Calculated properties

Within DFT-r2SCAN, Pt2CuZn in I4/mmm, tetragonal is found to have a volume of the conventional unit cell of 110.3 Å³ and a number of atoms in the cell of 8. Within PET-OMAD-S+D3(BJ) (machine-learned potential), HfW2S8 in P-3m1 (remark: doubtful: it relaxed to a cell whose proportions differ from the given one's by over 8%) is found to have a volume of the conventional unit cell of 255.0 Å³ and a number of atoms in the cell of 11. Within DFT-r2SCAN, WNi2Rh6 in C2/m, monoclinic is found to have a volume of the conventional unit cell of 238.7 Å³, a number of formula units Z of 2 and a volume per atom of 13.26 Å³. Within DFT-PBE, Y2Cu9Al8 in R-3m, rhombohedral is found to have a volume of the conventional unit cell (hexagonal axes, Z = 3) of 861.3 Å³ and a volume per atom of 15.11 Å³. Within DFT-r2SCAN, Y2MoCrSi2C in Cm is found to have a volume of the conventional unit cell of 236.2 Å³ and a number of atoms in the cell of 14. BST50 in P6_3/mmc, hexagonal was studied in DFT-r2SCAN, where its volume of the conventional unit cell (20 atoms) equals 262.6 Å³. MgTiRh in P4/nmm, tetragonal was studied in DFT-r2SCAN, where its volume of the conventional unit cell equals 97.26 Å³, its number of atoms in the cell equals 6 and its volume per atom equals 16.21 Å³. Within DFT-PBE, Ba4SnPbO8 in Cmmm, orthorhombic is found to have a volume of the conventional unit cell (28 atoms) of 492.4 Å³. Within DFT-PBEsol, Co6Ni5Zn in P4/mmm, tetragonal is found to have a volume of the conventional unit cell of 126.7 Å³ and a number of atoms in the cell of 12. Within PET-OMAD-S (machine-learned potential), Sn2SiC3 in Imm2, orthorhombic is found to have a volume of the conventional unit cell (12 atoms) of 166.1 Å³. Within MACE-MPA-0 (machine-learned potential), Zn2BiBr in R-3m (remark: doubtful: it relaxed to a cell whose proportions differ from the given one's by over 8%) is found to have a volume of the conventional unit cell (hexagonal axes, Z = 3) of 298.4 Å³. Cs5Co2O7 in Fmmm, orthorhombic was studied in r2SCAN+U, where its volume of the conventional unit cell equals 1432 Å³, its number of atoms in the cell equals 56 and its volume per atom equals 25.58 Å³. Within DFT-r2SCAN, Nb3Te in Pm-3n is found to have a volume of the conventional unit cell of 146.3 Å³ and a number of formula units Z of 2. Within DFT-r2SCAN, V3Ni3BeSi2 in P-62m, hexagonal is found to have a volume of the conventional unit cell of 104.4 Å³, a number of atoms in the cell of 9 and a volume per atom of 11.60 Å³. Within DFT (LDA), silicon disulfide in Pa-3, cubic is found to have a volume of the conventional unit cell (Z = 4) of 181.0 Å³. 2H-CuInO2 in P63/mmc was studied in PBEsol+U, where its volume of the conventional unit cell (8 atoms) equals 109.0 Å³. α-beryllium hydride was studied in BEEF-vdW, where its volume of the conventional unit cell (36 atoms) equals 306.4 Å³ and its volume per atom equals 8.510 Å³. Cd4SSe2Te in Amm2 was studied in PET-OMAD-S (machine-learned potential), where its volume of the conventional unit cell equals 458.9 Å³, its number of atoms in the cell equals 16 and its volume per atom equals 28.68 Å³. Within PET-OMat-S (machine-learned potential), Y3Sc2AlN6 in P3m1 is found to have a volume of the conventional unit cell (12 atoms) of 151.1 Å³ and a volume per atom of 12.59 Å³. Within vdW-DF2, TaZr2 in I4/mmm is found to have a volume of the conventional unit cell of 137.9 Å³, a number of formula units Z of 2 and a volume per atom of 22.98 Å³. Within DFT-r2SCAN, RbF2 in I4/mmm is found to have a volume of the conventional unit cell (Z = 2) of 115.6 Å³ and a volume per atom of 19.26 Å³. zinc-blende beryllium telluride was studied in DFT (LDA), where its volume of the conventional unit cell equals 172.8 Å³ and its number of formula units Z equals 4. Lu2ScCuO6 in P-1, triclinic was studied in DFT-r2SCAN, where its volume of the conventional unit cell equals 118.3 Å³, its number of formula units Z equals 1 and its volume per atom equals 11.83 Å³. RbLaPbF6 in P3, trigonal was studied in r2SCAN+rVV10, where its volume of the conventional unit cell (9 atoms) equals 142.5 Å³. MgCdSTe in P3m1 was studied in PET-OMAD-S (machine-learned potential), where its volume of the conventional unit cell (4 atoms) equals 113.8 Å³. TiSSe in P3m1, trigonal was studied in r2SCAN+D3(BJ), where its volume of the conventional unit cell equals 183.8 Å³ and its number of atoms in the cell equals 9. Within DFT-r2SCAN, ZrRuIn in Cmcm, orthorhombic is found to have a volume of the conventional unit cell of 229.1 Å³, a number of formula units Z of 4 and a volume per atom of 19.09 Å³. strontium peroxide in Cmce, orthorhombic was studied in rev-vdW-DF2, where its volume of the conventional unit cell equals 175.0 Å³, its number of formula units Z equals 4 and its volume per atom equals 14.58 Å³. Ta2MoPt5 in Cmmm was studied in PET-OMAD-S (machine-learned potential), where its volume of the conventional unit cell equals 245.6 Å³ and its number of formula units Z equals 2. Within PET-OMat-S (machine-learned potential), Sc4Fe in I4/m, tetragonal is found to have a volume of the conventional unit cell (10 atoms) of 210.5 Å³. Within DFT-PBEsol, TaNbCo6 in P4/mmm is found to have a volume of the conventional unit cell of 92.05 Å³, a number of formula units Z of 1 and a volume per atom of 11.51 Å³. In2HfCl2Br4 in C2/m, monoclinic was studied in DFT (LDA), where its volume of the conventional unit cell equals 490.3 Å³ and its number of atoms in the cell equals 18.